Calculated properties

Within GFN1-xTB (tight binding), epsilon-TiO (-0.8% equibiaxial strain in (10-10)) is found to have a lowest optical phonon at the zone centre (negative if imaginary) of 169.5 cm⁻¹.

Within PET-OMat-S (machine-learned potential), BeAg2SnSe4 (beryllium silver tin selenide) in I-42m, no. 121 is found to have a lowest optical phonon at the zone centre (negative if imaginary) of 40.60 cm⁻¹.

Within HSE06+D3, H in P63/mmc, no. 194 (P = 4 GPa) (remark: doubtful: two programs disagree under rVV10) is found to have a lowest optical phonon at the zone centre (negative if imaginary) of -244.8 cm⁻¹.

Within PET-OMAD-S (machine-learned potential), Sc3Zr intermetallic in Pmm2, no. 25 is found to have a lowest optical phonon at the zone centre (negative if imaginary) of 100.2 cm⁻¹.